Computed values

Compound; Symmetry; Theory; Calculated minimum direct band gap [eV]
NbF5; Pnma; r2SCAN+rVV10; 5.55